Compound  Symmetry  Functional  Result
Sb2S3  C2/m  PBE+D3(BJ)  volume of the unit cell (20 atoms) 476.5 Å³; volume per atom 23.83 Å³
PbZnS2  Pmn21  DFT (r2SCAN)  unit cell volume 202.3 Å³; number of atoms in the cell 8